Calculated properties

Q: What does r²SCAN+rVV10 give for the lithium molybdenum sulfide Li2Mo3S4 [P1, triclinic]?
A: The unit cell volume (Z = 2) is 292.5 Å³ and the volume per atom is 16.25 Å³.

Task: estimate the DFT-PBE result for Mg2ZrO4 [Fd-3m].
Answer: unit cell volume 659.6 Å³, number of formula units Z 8 and volume per atom 11.78 Å³

Task: estimate the DFT-r2SCAN result for fluorite-type cobalt disilicide.
Answer: unit cell volume (12 atoms) 150.0 Å³

Q: What does r²SCAN+SOC give for Nb2N (diniobium nitride) [P4_2/mnm, tetragonal]?
A: The unit cell volume (6 atoms) is 82.11 Å³.

Task: estimate the DFT-PBEsol result for CrAg8 intermetallic [I4/mmm, tetragonal].
Answer: unit cell volume (18 atoms) 297.7 Å³ and volume per atom 16.54 Å³

Q: What does DFT-r2SCAN give for the palladium bismuth arsenide Pd3Bi2As [Cmc2_1, orthorhombic]?
A: The unit cell volume is 492.5 Å³ and the number of formula units Z is 4.

Q: What does BLYP give for the cesium antimonide Cs2Sb [Pnma, orthorhombic]?
A: The unit cell volume is 1355 Å³ and the number of formula units Z is 8.

Task: estimate the DFT-r2SCAN result for Ca3Ag8Au intermetallic [R3m, rhombohedral].
Answer: unit cell volume (hexagonal axes, Z = 3) 751.0 Å³ and volume per atom 20.86 Å³